SevenNet-0 (machine-learned potential) gives CrB-type niobium monoboride a volume of the conventional unit cell of 92.54 Å³ and a number of atoms in the cell of 8.
PBEsol gives Mg2Zn2SiGeS8 (C2/m) a unit cell volume of 530.3 Å³ and a number of formula units Z of 2.